Calculated properties

With rigid-ion Morse (force field), we obtain for α-cristobalite SiO2 (P41212, tetragonal) a unit cell volume of 159.4 Å³, a number of atoms in the cell of 12 and a volume per atom of 13.28 Å³.

With r²SCAN+rVV10, we obtain for K2Al2As2O7 (P3, trigonal) a unit cell volume of 621.7 Å³ and a number of atoms in the cell of 39.

With MACE-MPA-0 (machine-learned potential), we obtain for wolframite-type ScTaO4 a cell volume (12 atoms) of 143.7 Å³ and a volume per atom of 11.97 Å³.

With SevenNet-l3i5 (machine-learned potential), we obtain for BaPbF4 (R-3m, rhombohedral) a volume of the conventional unit cell (hexagonal axes, Z = 3) of 346.8 Å³.

With r²SCAN+rVV10, we obtain for Zr3Sb (I-4, tetragonal) a unit cell volume of 735.4 Å³, a number of atoms in the cell of 32 and a volume per atom of 22.98 Å³.

Calculations on Pb4SeTe3 (P4/mmm, tetragonal) with r2SCAN yield a volume of the conventional unit cell (8 atoms) of 268.8 Å³ and a volume per atom of 33.60 Å³.

With MACE-MPA-0 (machine-learned potential), we obtain for CuAgNi2Al2 (Amm2, orthorhombic) (remark: doubtful: it relaxed to a cell whose proportions differ from the given one's by over 8%) a unit cell volume (Z = 2) of 157.4 Å³ and a volume per atom of 13.11 Å³.

With r²SCAN+rVV10, we obtain for Bi2B9S9 (P-3m1, trigonal) a unit cell volume (80 atoms) of 1383 Å³.

With r²SCAN+rVV10, we obtain for FrPH2 (Pmmn) a unit-cell volume of 216.1 Å³, a number of atoms in the cell of 8 and a volume per atom of 27.01 Å³.

Calculations on CuNO3 (Cc, monoclinic) with r²SCAN+U+rVV10 yield a volume of the unit cell (20 atoms) of 231.6 Å³.

With PET-OMAD-S (machine-learned potential), we obtain for W2Mo2P5As3 (Cm) a unit-cell volume of 367.5 Å³ and a number of formula units Z of 2.

With rev-vdW-DF2, we obtain for rock-salt VC (Fm-3m) a volume of the conventional unit cell (8 atoms) of 71.58 Å³ and a volume per atom of 8.948 Å³.

With r²SCAN+rVV10, we obtain for Na2Pb3Br8 (R-3m, rhombohedral) a unit cell volume (hexagonal axes, 39 atoms) of 1363 Å³ and a volume per atom of 34.94 Å³.

Calculations on K2ZnPb (Cmcm) with r²SCAN+rVV10 yield a unit cell volume of 565.6 Å³ and a number of atoms in the cell of 16.

Calculations on cristobalite-type PON (I212121, orthorhombic) with r²SCAN+rVV10 yield a volume of the unit cell of 145.2 Å³ and a number of formula units Z of 4.

With r2SCAN, we obtain for Bi4CdO9 (P2/c, monoclinic) a unit cell volume (28 atoms) of 411.6 Å³.

Calculations on Ti6RhGa (Pm-3, cubic) with PBE yield a unit cell volume of 128.6 Å³ and a number of formula units Z of 1.

With r²SCAN+SOC, we obtain for Lu2WMo (P4mm, tetragonal) a unit cell volume (4 atoms) of 85.43 Å³.

Calculations on RuNiCoGa (F-43m, cubic) with MACE-MPA-0 (machine-learned potential) yield a unit-cell volume of 199.7 Å³ and a number of formula units Z of 4.

With r2SCAN, we obtain for LiSbS2 (C2/c, monoclinic) a cell volume (Z = 4) of 345.3 Å³ and a volume per atom of 21.58 Å³.

Calculations on Ga4AlN5 (I-4m2, tetragonal) with r²SCAN+D3(BJ)-ATM+SOC yield a volume of the conventional unit cell of 222.2 Å³ and a number of formula units Z of 2.

With r2SCAN, we obtain for LiBiV4O12 (P-1, triclinic) a unit-cell volume of 213.5 Å³ and a number of formula units Z of 1.

With r2SCAN, we obtain for Ge2ClF3 (P213, cubic) a volume of the unit cell of 430.6 Å³ and a number of formula units Z of 4.

Calculations on Co2InB2 (Cmmm, orthorhombic) with PET-OMat-S (machine-learned potential) yield a cell volume V of 104.3 Å³, a number of atoms in the cell of 10 and a volume per atom of 10.43 Å³.

Calculations on Ta2CuB2 (P4/mbm, tetragonal) with r2SCAN yield a conventional cell volume of 113.0 Å³ and a number of atoms in the cell of 10.

With r2SCAN, we obtain for SrPd2SiP (I4mm, tetragonal) a unit-cell volume (Z = 2) of 179.7 Å³ and a volume per atom of 17.97 Å³.

With PBEsol, we obtain for CSi11 (Pmm2, orthorhombic) a volume of the unit cell of 217.5 Å³ and a number of formula units Z of 1.

With r2SCAN, we obtain for Ti2N2ICl (P21/m) a conventional cell volume of 240.5 Å³ and a number of formula units Z of 2.

Calculations on ThOsIrSiP (P4/nmm, tetragonal) with r2SCAN yield a volume of the unit cell of 171.7 Å³, a number of formula units Z of 2 and a volume per atom of 17.17 Å³.

Calculations on La4Ni13C4 (Cmmm) with r2SCAN yield a conventional cell volume of 569.9 Å³, a number of formula units Z of 2 and a volume per atom of 13.57 Å³.

With PBE, we obtain for Zr2AlN MAX phase a cell volume V of 132.1 Å³, a number of formula units Z of 2 and a volume per atom of 16.51 Å³.

With SevenNet-0 (machine-learned potential), we obtain for HfCuF6 (R-3, rhombohedral) a unit cell volume (hexagonal axes) of 364.7 Å³ and a number of formula units Z of 3.